Within DFT-LDA, Cu3Sn (Immm) is found to have a D(E) averaged from about 0.4 eV below to about 0.4 eV above EF of 0.262 states/eV per atom.
The neutral Ca_Mg defect in Ca2MgAu (P4/mmm) (32-site supercell) was studied in DFT-LDA, where its D(E) averaged from about 0.4 eV below to about 0.4 eV above EF equals 0.718 states/eV per atom.
Pd5PtSn8 (P2/m) (applied [001]–[010] shear of +3.6%) was studied in optB88-vdW, where its D(E) averaged from about 0.4 eV below to about 0.4 eV above EF equals 0.369 states/eV per atom.
WCu6Ti5 (Cmmm) was studied in HSE06 hybrid DFT, where its D(E) averaged from about 0.4 eV below to about 0.4 eV above EF equals 0.680 states/eV per atom.
Within SOGGA, YNb3Al8 (R3m) is found to have a D(E) averaged from about 0.4 eV below to about 0.4 eV above EF of 0.467 states/eV per atom.
TiSiTe (P4/nmm) was studied in DFT-LDA, where its D(E) averaged from about 0.4 eV below to about 0.4 eV above EF equals 0.347 states/eV per atom.
ScAgZn4 (P63mc) was studied in DFT-LDA, where its D(E) averaged from about 0.4 eV below to about 0.4 eV above EF equals 0.525 states/eV per atom.
Within HISS, Ta7Ni6 (R-3m) is found to have a D(E) averaged from about 0.4 eV below to about 0.4 eV above EF of 0.619 states/eV per atom.